Crystal, Space group, Case, Method, Remark, Result, lab value
trigonal InAl2P2Sb, P3m1, -, PET-OMAD-S (machine-learned potential), -, elastic modulus C44 25.99 GPa; polycrystalline Poisson's ratio ν (Hill average) 0.316; empirical-model Hv 4.079 GPa; aggregate compressional wave velocity VP 5.004 km/s; transverse sound velocity vt of the polycrystalline aggregate 2.598 km/s; elastic Debye temperature θD 298.6 K, -
TlSe-type TlInS2, -, -, r2SCAN+rVV10, -, E_hull 30 meV/atom; E_coh per atom 3.47 eV atom⁻¹; density ρ 6.29 g/cm³; energy of formation including the spin-orbit interaction -0.644 eV atom⁻¹, -
KEr2CuSe4, Cmcm, -, r2SCAN, -, effective mass of electrons along the crystallographic a axis 0.27 mₑ; me*[010] 1.1 mₑ; electron effective mass along c 2.8 mₑ, -
monoclinic NaP3O8, C2/m, -, r2SCAN + spin-orbit coupling, -, spin-splitting energy ΔE (VB) 0.00 meV; linear-in-k valence-band spin-splitting parameter 0.00 eV Å; conduction-electron spin splitting 0.00 meV; CB spin-splitting coefficient α 0.00 eV Å, -
(013) orthorhombic MgSnAsP surface, I212121, -, r2SCAN+rVV10, -, surface energy per unit area 0.9 J/m2, -
orthorhombic Cu2Au6Al, Fmmm, -, r2SCAN, -, closest Cu–Au contact distance 2.65 Å; closest Au–Al contact distance 2.67 Å, -
orthorhombic Y4Cu5As8, Amm2, -, r2SCAN, -, partial DOS of Y 4d states at EF per eV and Y atom 0.089; partial DOS of Cu 3d states at EF per eV and Cu atom 0.063; partial DOS of As 4s states at EF per eV and As atom 0.015; partial DOS of As 4p states at EF per eV and As atom 0.17, -
pyrite-type MgF2, -, -, r2SCAN, -, bulk modulus K 116 GPa, bulk modulus 123 GPa (PdF2 type)
hexagonal Y2NiAs2, P63/mmc, -, r2SCAN, -, bulk modulus K 102 GPa, -
Al4SiC4, P63mc, +3% uniaxial strain along [1-100], PET-OMat-S+D3(BJ) (machine-learned potential), -, lowest optical phonon frequency at Γ (imaginary shown as negative) 80.47 cm-1, -
orthorhombic Ag3Zn2, Fdd2, -, r2SCAN, -, mean imaginary part of the interband dielectric function from 800 to 2500 nm 34, -
monoclinic Ba2Bi2O2Se3, C2/m, at 600 K, r2SCAN+rVV10, -, intragrain lattice thermal conductivity along a for a grain size of 100 nm 0.52 W/(m·K); κL along b in a single 100 nm grain 1.2 W/(m·K); κL ∥ c (within one 100 nm grain) 0.50 W/(m·K), -
Zr2Pd9Te, P4/mmm, -, r2SCAN, -, mean atomic volume 16 Å³/atom, -
cubic Co3Ni, Pm-3m, dilute solid solution of copper, r2SCAN, -, Cu solution enthalpy 0.37 eV; E_sol(Cu) at the solubility limit 0.37 eV; Cu impurity relaxation volume Ω_rel 0.9 Å^3; solution enthalpy difference (at saturation minus from the element) 0.00 eV, -
rhombohedral RbPd2Te3, R-3m, -, r2SCAN+rVV10, -, ΔEf -0.6 eV atom⁻¹, -
rhombohedral Ba7CaIr2O12, R32, -, r2SCAN, -, Ba root mean square displacement (1D RMSD) at 298 K 0.086 Å; Ca root mean square displacement (1D RMSD) at 298 K 0.081 Å; Ir root mean square displacement (1D RMSD) at 298 K 0.063 Å; O root mean square displacement (1D RMSD) at 298 K 0.092 Å, -
cubic CoIn4, Pm-3m, -, HSEsol, -, electronic DOS in a window of about ±0.2 eV centered on the Fermi energy 0.313 states/eV per atom, -
Sr5Cu2O8, I4/mmm, "neutral B interstitial, 45-atom cell", PBE0, -, calculated occupied-unoccupied gap 0.754 eV; maximum spin magnetic moment on a single atom 0.667 Bohr magnetons, -
hexagonal SrCa2Ga6, P6/mmm, -, r2SCAN, -, elastic modulus c11 130 GPa; elastic modulus c12 29.8 GPa; elastic modulus c13 21.7 GPa; elastic modulus c33 69.0 GPa; elastic modulus c44 27.6 GPa, -
orthorhombic Bi2S3, -, -, PBE+D3, the highest of several in any direction, zone-center LO phonon frequency 291 cm-1, -
cinnabar-type HgSe, P3221, -, DD-r2SCANH with spin-orbit coupling, -, energy by which the lowest direct gap exceeds the band gap with the DD-r2SCANH functional 0.00 eV, -
rhombohedral CaMgS2, R-3m, -, r2SCAN+rVV10, -, mean atomic volume 20 Å³/atom, -
orthorhombic Li3CaP2, Immm, -, r2SCAN shifted to the HSE06 gap, -, refractive index n along [100] at λ = 589 nm 2.93; refractive index nb at 589 nm 3.33; refractive index at 589 nm for light polarized along c 3.23, -
rhombohedral Co4As3S5, R3, -, r2SCAN + spin-orbit coupling, -, spin magnetization 0.07 T, -
cubic YPtSb, F-43m, temperature: 300, "Boltzmann equation in PET-MAD, on a structure that the potential relaxed and DFT didn't", -, "MLIP-BTE fraction of phonon thermal conductivity arising from intermode tunneling at 300 K 1.29 %; Γ_4ph/Γ_total of heat-carrying modes (300 K, BTE, ML potential) 4.9 %; κ-weighted median phonon MFP (MLIP, BTE, 300 K) 57.2 nm; phonon thermal conductivity along a at 300 K from the BTE with MLIP force constants 3.66 W/(m·K); b-axis lattice thermal conductivity at 300 K (machine-learned interatomic potential, phonon BTE) 3.66 W/(m·K); lattice thermal conductivity along the c axis at 300 K (BTE, MLIP) 3.66 W/(m·K)", -
monoclinic Cu2CoTe3, C2/m, -, r2SCAN, -, optical reflectivity R at 450 nm 37 %; optical reflectivity R at 550 nm 42 %; optical reflectivity R at 633 nm 49 %; optical reflectivity R at 650 nm 48 %, -
hexagonal YZn3N3, P63/mmc, at 300 K, r2SCAN, -, 100 × F_cubic/F_harmonic at classical thermal displacements 17; Γ_4ph as a percentage of Γ_total for heat-carrying phonons 9; coherence contribution to lattice thermal conductivity in percent 5, -
rhombohedral Na3Sc3PaSe8, R-3m, -, r2SCAN+rVV10, -, effective mass of conduction electrons within the a–b plane 0.78 mₑ; electron effective mass along c 1.2 mₑ, -
orthorhombic CdHg2STe2, C222, -, PBEsol, -, ΔEf -0.1 eV atom⁻¹, -
monoclinic LiH2PO2, C2/m, -, r2SCAN+rVV10 shifted to the HSE06 gap, -, long-wavelength index of refraction 1.51; electronic part of the relative permittivity (εel) 2.27; refractive index at 589 nm 1.52; long-wavelength Δn 0.065; 589 nm birefringence 0.067; Abbe coefficient 59, -
monoclinic ScPuI6, C2/m, -, r2SCAN+rVV10, -, valence-band hole effective mass at an angle of 14° to c 36 mₑ, -
orthorhombic SiNCl, Pca21, -, BSE on r2SCAN, -, linear dichroism at the N 1s absorption edge 2.81 Mb; BSE core-exciton binding energy of the first N K-edge peak 0.8 eV, -